Ni7Pt3 (Pmm2), interstitial Cu
functional: DFT-r2SCAN
remark: with one Ni atom pushed out of its site
volume that one added Cu atom takes up: 18.9 Å³